DFT results

With HSE06, we obtain for monoclinic Bi2Sn2TeS4 in Cm (remark: doubtful: it includes the strain energy of another functional's geometry) a ΔE_mix vs. Cm Sn2Bi2Te5 and Cm Sn2Bi2S5 of -0.969 meV atom⁻¹.